DFT results

At the r2SCAN meta-GGA level, orthorhombic magnesium platinum oxide (MgPtO2) [Cmmm] shows a net spin moment (with spin-orbit coupling) of 0.00 μB per formula unit. According to r2SCAN meta-GGA, monoclinic tantalum vanadium cobalt carbide (Ta2V4Co3C3) [C2/c] has a net spin moment (with spin-orbit coupling) of 2.13 μB per formula unit. At the r2SCAN meta-GGA level, orthorhombic Ca-La-Au compound Ca2LaAu [Cmcm] shows a net spin moment (with spin-orbit coupling) of 0.25 μB per formula unit. At the r2SCAN meta-GGA level, cubic ytterbium iridium germanide (Yb3Ir4Ge13) [Pm-3n] shows a net spin moment (with spin-orbit coupling) of 0.18 μB per formula unit. At the r2SCAN+rVV10 level, triclinic C28H14I2N4S12 [P-1] shows a net spin moment (with spin-orbit coupling) of 0.94 μB per formula unit. According to r2SCAN meta-GGA, Ba6AuAs [P-31c] has a net spin moment (with spin-orbit coupling) of 0.22 μB per formula unit. According to r2SCAN meta-GGA, LiAmTiO4 [P4/nmm] has a net spin moment (with spin-orbit coupling) of 5.84 μB per formula unit. At the r2SCAN+rVV10 level, hexagonal Y-Al-Bi compound Y6AlBi2 [P-62m] shows a net spin moment (with spin-orbit coupling) of 5.96 μB per formula unit. According to r2SCAN meta-GGA, tetragonal iron tin nitride (Fe7SnN2) [P4/mmm] has a net spin moment (with spin-orbit coupling) of 17.88 μB per formula unit. According to r2SCAN meta-GGA, monoclinic Ba-Ni-Au compound Ba5NiAu [C2/c] has a net spin moment (with spin-orbit coupling) of 0.57 μB per formula unit. According to r2SCAN meta-GGA, HfNi8 [I4/mmm] has a net spin moment (with spin-orbit coupling) of 3.32 μB per formula unit. At the r2SCAN+rVV10 level, Y7IrSe5 [Cmc21] shows a net spin moment (with spin-orbit coupling) of 0.36 μB per formula unit. According to r2SCAN meta-GGA, monoclinic Sc-Ni-Pt compound Sc8Ni2Pt [C2/m] has a net spin moment (with spin-orbit coupling) of 0.62 μB per formula unit. At the r2SCAN meta-GGA level, Sc8NiSn2 [C2/m] shows a net spin moment (with spin-orbit coupling) of 1.77 μB per formula unit. At the r2SCAN meta-GGA level, rhombohedral Ta-Fe compound TaFe3 [R3m] shows a net spin moment (with spin-orbit coupling) of 6.54 μB per formula unit. According to r2SCAN meta-GGA, hexagonal Ba-Pt compound Ba7Pt3 [P6_3mc] has a net spin moment (with spin-orbit coupling) of 0.34 μB per formula unit. At the r2SCAN meta-GGA level, Ti2TaPt3 [Imma] shows a net spin moment (with spin-orbit coupling) of 1.17 μB per formula unit. According to r2SCAN+rVV10, cubic zirconium osmium chloride (Zr6OsCl15) [Im-3m] has a net spin moment (with spin-orbit coupling) of 0.63 μB per formula unit. According to r2SCAN meta-GGA, hexagonal Sr-Au-Ga compound Sr2AuGa3 [P-6m2] has a net spin moment (with spin-orbit coupling) of 0.48 μB per formula unit. According to r2SCAN meta-GGA, monoclinic Ni-Pt-Ga compound Ni8Pt3Ga [Cm] has a net spin moment (with spin-orbit coupling) of 6.39 μB per formula unit. At the r2SCAN meta-GGA level, rhombohedral calcium iridate [R-3c] shows a net spin moment (with spin-orbit coupling) of 0.49 μB per formula unit. At the r2SCAN meta-GGA level, orthorhombic Ba6Si2Sb [Immm] shows a net spin moment (with spin-orbit coupling) of 0.66 μB per formula unit. According to r2SCAN meta-GGA, Pd14CuBi [Amm2] has a net spin moment (with spin-orbit coupling) of 2.08 μB per formula unit.